Calculated properties

La4HfZrRu2As4O4 (space group I-42m)
functional: TM
cell volume V: 606.1 Å³
number of atoms in the cell: 32
volume per atom: 18.94 Å³

K2AuI4 (space group P4/mmm)
functional: r²SCAN+rVV10
cell volume V: 285.5 Å³
number of atoms in the cell: 7
volume per atom: 40.79 Å³

BaMn2PN (space group Cmcm)
functional: r2SCAN meta-GGA
cell volume V: 374.8 Å³
number of formula units Z: 4
volume per atom: 18.74 Å³

CsKLi2ZrSe4 (space group P2)
functional: vdW-DF2
cell volume V (9 atoms): 296.1 Å³
volume per atom: 32.90 Å³

Na2W2O5N (space group P4/mmm)
functional: r2SCAN meta-GGA
cell volume V (10 atoms): 116.5 Å³

Sc3Al5O12 (space group Ia-3d)
functional: r2SCAN meta-GGA
cell volume V: 1590 Å³
number of atoms in the cell: 160

K2HgSe (space group Fm-3m)
functional: r²SCANh
cell volume V: 500.8 Å³
number of atoms in the cell: 16

Cr3Mn3B4 (space group Amm2)
functional: r2SCAN meta-GGA
cell volume V (20 atoms): 179.4 Å³

Rb2NaAuH6 (space group I4/mmm)
functional: DFT (PBEsol)
cell volume V: 333.6 Å³
number of formula units Z: 2
volume per atom: 16.68 Å³

Ga2Al3P2As3 (space group R3m)
functional: GFN1-xTB (tight binding)
cell volume V (hexagonal axes): 666.1 Å³
number of formula units Z: 3

MgHg2S3 (space group Cm)
functional: DFT (PBEsol)
remark: doubtful: it relaxed to a cell whose proportions differ from the given one's by over 8%
cell volume V: 584.9 Å³
number of atoms in the cell: 24

BaLa2BeO5 (space group I4/mcm)
functional: r2SCAN meta-GGA
cell volume V (Z = 4): 505.4 Å³
volume per atom: 14.04 Å³